Calculated properties

RaBe2N2 (I4/mcm), temperature: 300 by DFT (r2SCAN) => lattice thermal conductivity along the most conductive direction at 300 K (BTE, r2SCAN) 13.39 W/m-K, minimum over directions of the r2SCAN lattice thermal conductivity (LTC) at 300 K 4.54 W/m-K, lattice thermal conductivity anisotropy κ_max/κ_min at 300 K (r2SCAN) 2.9, isotopically pure average lattice thermal conductivity at 300 K (r2SCAN, BTE) 10.47 W/m-K, average relative linewidth ⟨Γ/ω⟩ at 300 K from the r2SCAN phonon Boltzmann equation 2.3 %, coherence fraction κ_C/(κ_P + κ_C) at 300 K from r2SCAN BTE calculations 3 %
Na2LuScO4 (No. 166), temperature: 300 by DFT (r2SCAN) => lattice thermal conductivity along the most conductive direction at 300 K (BTE, r2SCAN) 11.01 W/m-K, minimum over directions of the r2SCAN lattice thermal conductivity (LTC) at 300 K 3.15 W/m-K, lattice thermal conductivity anisotropy κ_max/κ_min at 300 K (r2SCAN) 3.5, isotopically pure average lattice thermal conductivity at 300 K (r2SCAN, BTE) 8.39 W/m-K, average relative linewidth ⟨Γ/ω⟩ at 300 K from the r2SCAN phonon Boltzmann equation 2.3 %, thermal-conductivity-weighted median phonon mean free path at 300 K from r2SCAN BTE calculations 21.3 nm
Na2Be2AsP (No. 59) by DFT (r2SCAN) => lattice thermal conductivity along the most conductive direction at 300 K (BTE, r2SCAN) 14.43 W/m-K, thermal-conductivity-weighted median phonon mean free path at 300 K from r2SCAN BTE calculations 32.8 nm, isotopically pure average lattice thermal conductivity at 300 K (r2SCAN, BTE) 8.87 W/m-K, proportion of heat-carrying phonon scattering due to four-phonon interactions in an r2SCAN BTE calculation at 300 K 22 %
Li2GeSe3 (No. 36), temperature: 300 by DFT (r2SCAN) => lattice thermal conductivity along the most conductive direction at 300 K (BTE, r2SCAN) 5.97 W/m-K, minimum over directions of the r2SCAN lattice thermal conductivity (LTC) at 300 K 1.56 W/m-K, lattice thermal conductivity anisotropy κ_max/κ_min at 300 K (r2SCAN) 3.8, isotopically pure average lattice thermal conductivity at 300 K (r2SCAN, BTE) 3.43 W/m-K, mean relative phonon linewidth at 300 K (r2SCAN) 2.2 %, coherence fraction κ_C/(κ_P + κ_C) at 300 K from r2SCAN BTE calculations 3 %
trisodium vanadate (Na3VO4) (No. 31), temperature: 300 by DFT (r2SCAN) => lattice thermal conductivity along the most conductive direction at 300 K (BTE, r2SCAN) 4.05 W/m-K, lattice thermal conductivity along the least conductive direction at 300 K (BTE, r2SCAN) 2.95 W/m-K, κ_L anisotropy (max/min) at 300 K from the r²SCAN phonon BTE 1.37, isotopically pure average lattice thermal conductivity at 300 K (r2SCAN, BTE) 3.58 W/m-K, average relative linewidth ⟨Γ/ω⟩ at 300 K from the r2SCAN phonon Boltzmann equation 3.5 %, coherence fraction κ_C/(κ_P + κ_C) at 300 K from r2SCAN BTE calculations 13 %
CsNa2Ag3Sb2 (No. 166), temperature: 300 by r²SCAN+rVV10 => lattice thermal conductivity along the most conductive direction at 300 K (BTE, r2SCAN) 0.75 W/m-K, lattice thermal conductivity along the least conductive direction at 300 K (BTE, r2SCAN) 0.62 W/m-K, κ_L anisotropy (max/min) at 300 K from the r²SCAN phonon BTE 1.20, isotopically pure average lattice thermal conductivity at 300 K (r2SCAN, BTE) 0.71 W/m-K, r2SCAN+vdW average phonon linewidth-to-frequency ratio at 300 K 5.1 %, coherence fraction κ_C/(κ_P + κ_C) at 300 K in vdW-corrected r2SCAN 15 %
Zn3WN4 (No. 121), temperature: 300 by DFT (r2SCAN) => lattice thermal conductivity along the most conductive direction at 300 K (BTE, r2SCAN) 43.14 W/m-K, isotopically pure average lattice thermal conductivity at 300 K (r2SCAN, BTE) 47.82 W/m-K, proportion of heat-carrying phonon scattering due to four-phonon interactions in an r2SCAN BTE calculation at 300 K 9 %, thermal-conductivity-weighted median phonon mean free path at 300 K from r2SCAN BTE calculations 173.6 nm
LiTh3AsO5 (No. 129), temperature: 300 by DFT (r2SCAN) => lattice thermal conductivity along the most conductive direction at 300 K (BTE, r2SCAN) 10.12 W/m-K, isotopically pure average lattice thermal conductivity at 300 K (r2SCAN, BTE) 7.88 W/m-K, proportion of heat-carrying phonon scattering due to four-phonon interactions in an r2SCAN BTE calculation at 300 K 4 %, thermal-conductivity-weighted median phonon mean free path at 300 K from r2SCAN BTE calculations 19.8 nm
Na2TiN2 (No. 15), temperature: 300 by DFT (r2SCAN) => lattice thermal conductivity along the most conductive direction at 300 K (BTE, r2SCAN) 13.12 W/m-K, lattice thermal conductivity along the least conductive direction at 300 K (BTE, r2SCAN) 3.44 W/m-K, κ_L anisotropy (max/min) at 300 K from the r²SCAN phonon BTE 3.81, isotopically pure average lattice thermal conductivity at 300 K (r2SCAN, BTE) 6.87 W/m-K, average relative linewidth ⟨Γ/ω⟩ at 300 K from the r2SCAN phonon Boltzmann equation 2.9 %, thermal-conductivity-weighted median phonon mean free path at 300 K from r2SCAN BTE calculations 9.0 nm
Li12ScF15 (C2/m), temperature: 300 by DFT (r2SCAN) => lattice thermal conductivity along the most conductive direction at 300 K (BTE, r2SCAN) 3.95 W/m-K, isotopically pure average lattice thermal conductivity at 300 K (r2SCAN, BTE) 3.56 W/m-K, proportion of heat-carrying phonon scattering due to four-phonon interactions in an r2SCAN BTE calculation at 300 K 12 %, thermal-conductivity-weighted median phonon mean free path at 300 K from r2SCAN BTE calculations 8.9 nm
cotunnite-type strontium dichloride, temperature: 300 by r²SCAN+rVV10 => lattice thermal conductivity along the most conductive direction at 300 K (BTE, r2SCAN) 1.00 W/m-K, lattice thermal conductivity along the least conductive direction at 300 K (BTE, r2SCAN) 0.94 W/m-K, κ_L anisotropy (max/min) at 300 K from the r²SCAN phonon BTE 1.07, isotopically pure average lattice thermal conductivity at 300 K (r2SCAN, BTE) 0.98 W/m-K, r2SCAN+vdW average phonon linewidth-to-frequency ratio at 300 K 5.4 %, coherence fraction κ_C/(κ_P + κ_C) at 300 K in vdW-corrected r2SCAN 26 %
NaCaBi (No. 62), temperature: 300 by DFT (r2SCAN) => lattice thermal conductivity along the most conductive direction at 300 K (BTE, r2SCAN) 1.82 W/m-K, lattice thermal conductivity along the least conductive direction at 300 K (BTE, r2SCAN) 1.64 W/m-K, κ_L anisotropy (max/min) at 300 K from the r²SCAN phonon BTE 1.12, isotopically pure average lattice thermal conductivity at 300 K (r2SCAN, BTE) 1.71 W/m-K, average relative linewidth ⟨Γ/ω⟩ at 300 K from the r2SCAN phonon Boltzmann equation 2.4 %, thermal-conductivity-weighted median phonon mean free path at 300 K from r2SCAN BTE calculations 37.3 nm
CdGe(PO4)2 (No. 12) by DFT (r2SCAN) => lattice thermal conductivity along the most conductive direction at 300 K (BTE, r2SCAN) 6.03 W/m-K, thermal-conductivity-weighted median phonon mean free path at 300 K from r2SCAN BTE calculations 6.8 nm, isotopically pure average lattice thermal conductivity at 300 K (r2SCAN, BTE) 4.04 W/m-K, proportion of heat-carrying phonon scattering due to four-phonon interactions in an r2SCAN BTE calculation at 300 K 15 %
SrNiCo2O6 (P-31m), temperature: 300 by r²SCAN+U => lattice thermal conductivity along the most conductive direction at 300 K (BTE, r2SCAN) 47.09 W/m-K, minimum over directions of the r2SCAN lattice thermal conductivity (LTC) at 300 K 9.16 W/m-K, lattice thermal conductivity anisotropy κ_max/κ_min at 300 K (r2SCAN) 5.1, isotopically pure average lattice thermal conductivity at 300 K (r2SCAN, BTE) 35.52 W/m-K, average relative linewidth ⟨Γ/ω⟩ at 300 K from the r2SCAN phonon Boltzmann equation 0.5 %, thermal-conductivity-weighted median phonon mean free path at 300 K from r2SCAN BTE calculations 37.7 nm
PtO2 (Fd-3m), temperature: 300, grain: 20 by DFT (r2SCAN) => lattice thermal conductivity along the most conductive direction at 300 K (BTE, r2SCAN) 95.15 W/m-K, isotopically pure average lattice thermal conductivity at 300 K (r2SCAN, BTE) 99.22 W/m-K, proportion of heat-carrying phonon scattering due to four-phonon interactions in an r2SCAN BTE calculation at 300 K 5 %, thermal-conductivity-weighted median phonon mean free path at 300 K from r2SCAN BTE calculations 264.1 nm
RbY(TeO3)2 (P21/c), temperature: 300 by DFT (r2SCAN) => lattice thermal conductivity along the most conductive direction at 300 K (BTE, r2SCAN) 0.96 W/m-K, lattice thermal conductivity along the least conductive direction at 300 K (BTE, r2SCAN) 0.75 W/m-K, κ_L anisotropy (max/min) at 300 K from the r²SCAN phonon BTE 1.27, isotopically pure average lattice thermal conductivity at 300 K (r2SCAN, BTE) 0.83 W/m-K